Computed values

crystal & space group & system & theory & FWHM of the defect emission band at 300 K [eV] & defect Huang-Rhys factor S \\
\hline
monoclinic Li3PaS4 (lithium protactinium sulfide) & P2/c, No. 13 & Zr substitutional on Pa (Zr_Pa) & the study of a defect (r2SCAN, along one configuration coordinate) & 0.52 & 28.6 \\
orthorhombic PbZrO3 & - & Hf substitutional on Zr (Hf_Zr) & the study of a defect (r2SCAN, along one configuration coordinate) & 0.54 & 18.6 \\